Within DFT (r2SCAN), SrIrZn3 (C2/m) is found to have a g(EF) of 0.49 per eV per atom.
Within r2SCAN+rVV10, Al5BiP4 (No. 166) is found to have a crystal density of 4.34 g/cm³, a ΔE vs. competing phases of 267 meV/atom, a cohesive energy per atom of 3.86 eV/atom and a N(EF) of 0.26 per eV per atom.
Within DFT (r2SCAN), CeIr5 (No. 191) is found to have a magnetic polarization J of 0.026 T and a spin polarization ratio at the Fermi level of 7 %.
Within DFT (r2SCAN), Dy5Ge3C (No. 193) is found to have a reflectivity (450 nm) of 42 %, a reflectivity (550 nm) of 44 %, a reflectivity (633 nm) of 41 % and a reflectivity (650 nm) of 40 %.
Within DFT (PBEsol), ScAlWO6 (P312) (remark: doubtful: two programs disagree under PBEsol) is found to have an average lattice thermal conductivity at 300 K of 6.319 W/mK, a lattice thermal conductivity perpendicular to the c axis at 300 K of 6.388 W/mK and a mean κ_lat of the monoisotopic crystal at T = 300 K of 6.336 W/mK.
Ni8B3C (No. 89) ((110) plane strained biaxially by +2.4%, remaining dimensions unchanged) was studied in DFT (r2SCAN), where its mean NN distance equals 2.115 angstrom, its minimum first-shell distance around B equals 2.100 angstrom and its longest B bond length in the first coordination shell equals 2.186 angstrom.
Within r2SCAN+rVV10, AgGe3Te4 (No. 6) is found to have a tellurium 5s band centre (filled states only, Fermi level at zero) of -11.34 eV, a number of electrons in occupied 5p states per Te atom of 4.2 and a tellurium 5p band centre (filled states only, Fermi level at zero) of -2.98 eV.
NdPdSb2 (No. 129) was studied in DFT (r2SCAN), where its bare conduction-electron plasma energy Ep equals 4.06 eV, its minimum Drude plasma frequency over polarization directions equals 2.38 eV, its lowest bulk plasmon energy equals 15.28 eV, its −Re(ε)/Im(ε) at a wavelength of 633 nm equals 0.34, its solar absorptance of an opaque sample equals 40 % and its daylight transmission at 10 nm thickness equals 39 %.
Within DFT (r2SCAN), Mg3AgZn8 (No. 156) is found to have an ε″ (interband, 0.5 eV) of 62, an ε″ (interband, 0.75 eV) of 54, an ε″ (interband, 1 eV) of 65, an ε″ (interband, 1.25 eV) of 55, an ε″ (interband, 1.5 eV) of 49 and an ε″ (interband, 2 eV) of 39.
Within r2SCAN+rVV10, (NH4)2S2O8 (P21/c) is found to have a mean N on-site force constant of 1066 N/m, a mean H on-site force constant of 269 N/m, a mean S on-site force constant of 1253 N/m and a mean O on-site force constant of 367 N/m.
A vanadium-for-zinc substitution in CsTmZnTe3 (No. 63) was studied in r2SCAN+rVV10 with HSE06 band edges, where its zero-phonon energy for electron capture at a centre of charge +1 equals 1.45 eV, its relaxation energy for electron capture in charge state +1 equals 0.35 eV, its average vibrational quantum for electron capture by a centre of charge +1 equals 15 meV, its Huang–Rhys factor (lower bound) for electron capture in the +1 charge state equals 24.2, its classical electron capture barrier for charge state +1 equals 0.85 eV and its emission peak energy for radiative electron capture in charge state +1 equals 1.10 eV.
MnAl4O8 (No. 14) was studied in hybrid DFT (HSE06), where its volume equals 8.6 Å³/atom.
Within DFT (PBEsol), Sr2SeF2 (No. 139) is found to have an ε(0) of 12.6.
Zr0.28Hf0.27La0.23Ti0.22O1.885 glass was studied in r2SCAN+rVV10 (remark: a learned potential made the glass; this method failed its lab check; its conductivities tend to be low), where its AF thermal conductivity at 100 K equals 0.415 W/mK, its AF thermal conductivity at 150 K equals 0.582 W/mK, its AF thermal conductivity at 200 K equals 0.707 W/mK, its AF thermal conductivity at 250 K equals 0.795 W/mK, its AF thermal conductivity at 400 K equals 0.936 W/mK and its AF thermal conductivity at 500 K equals 0.979 W/mK.
LiMoS2 (No. 2) was studied in r2SCAN+SOC (remark: The undoped crystal's own electrons and holes change the coefficient by 10 μV/K or more up to 10¹⁹ per cm³ at 900 K, and the second set's often at heavier doping and lower temperature too. Those values hang on the gap, and on giving electrons and holes the same relaxation time. r2SCAN usually makes a gap too narrow. HSE06 gives these bands a gap of 1.59 eV), where its undoped electrical conductivity over relaxation time along the best-conducting direction at 600 K equals 0.00047 ×10¹⁸ per Ω m s, its undoped electrical conductivity over relaxation time along the best-conducting direction at 900 K equals 0.027 ×10¹⁸ per Ω m s, its second-largest principal value of intrinsic σ/τ at 600 K equals 0.00020 ×10¹⁸ per Ω m s, its second-largest principal value of intrinsic σ/τ at 900 K equals 0.011 ×10¹⁸ per Ω m s, its smallest principal value of intrinsic σ/τ at 600 K equals 7.6e-05 ×10¹⁸ per Ω m s and its smallest principal value of intrinsic σ/τ at 900 K equals 0.0046 ×10¹⁸ per Ω m s.
Rb2PaTaO6 (Fm-3m) was studied in hybrid DFT (HSE06), where its calculated smallest valence-to-conduction band separation at the same k-point equals 4.81 eV and its calculated band-gap energy (incl. SOC) equals 4.65 eV.
CaFe3Si2O8(OH) (Pnma) was studied in r2SCAN+U shifted to the HSE06 gap, where its long-wavelength refractive index equals 2.02, its optical dielectric constant equals 4.09, its birefringence in the long-wavelength limit equals 0.486, its 589 nm birefringence equals 1.500, its threshold energy for direct absorption of 1 per micrometer equals 1.61 eV and its calculated blueshift of the absorption onset from the bandgap equals 0.00 eV. Measurements on it find a refractive index of 1.87 (ilvaite, at 589 nm, middle principal value).
Within r2SCAN+rVV10, InNb3O9 (No. 11) is found to have a magnetization M of 0.00 Bohr magnetons per atom.
Within DFT (r2SCAN), Ba2Cu2AmNbO8 (No. 123) is found to have a volume of 13.3 Å³/atom.
Free carriers (electrons) in Ba2ZnZrS5 (No. 36) was studied in HSE06+SOC, where its Seebeck coefficient at 900 K and a carrier concentration of 1e+18 cm⁻³ equals -613 μV/K, its Seebeck coefficient at 900 K and a carrier concentration of 1e+19 cm⁻³ equals -415 μV/K, its Seebeck coefficient at 900 K and a carrier concentration of 1e+20 cm⁻³ equals -219 μV/K and its Seebeck coefficient at 900 K and a carrier concentration of 1e+21 cm⁻³ equals -53 μV/K.
Ta3NbPt (No. 11) was studied in DFT (r2SCAN), where its Bader volume averaged over Ta sites equals 16.5 Å³, its Bader volume averaged over Nb sites equals 16.3 Å³ and its Bader volume averaged over Pt sites equals 21.1 Å³.
Within r2SCAN+U, CsFePaO5 (C2/c) is found to have a volume of 17.8 Å³/atom.
Within DFT (r2SCAN), Ba2Pt2Sn (No. 71) is found to have an E_f of -0.85 eV/atom.
CaLa2Cu2 (P4/mbm) was studied in DFT (r2SCAN), where its ε″ (interband, 0.5 eV) equals 80, its ε″ (interband, 0.75 eV) equals 50, its ε″ (interband, 1 eV) equals 36, its ε″ (interband, 1.25 eV) equals 26, its ε″ (interband, 1.5 eV) equals 22 and its ε″ (interband, 2 eV) equals 11.